[vdW-DF2] PtPdAgMg [Pmmm]: unit cell volume = 70.83 Å³, number of formula units Z = 1